{"compound": "cubic Laves phase HfCr2", "method": "r²SCAN+rVV10", "magnetic moment [μB per formula unit]": 0.00}
{"compound": "VMo6Se8", "space_group": "P1, triclinic", "method": "r2SCAN", "net magnetisation per formula unit [μ_B]": 0.00}
{"compound": "CaMnSe2O8", "space_group": "C2/m, monoclinic", "method": "r²SCAN0", "remark": "another spin order may be lower", "net magnetic moment [μB/formula unit]": 5.00}
{"compound": "C4H12Br4FeAs", "space_group": "F-43m", "method": "revPBE0", "remark": "another spin order may be lower", "net magnetic moment [μB per formula unit]": 5.00}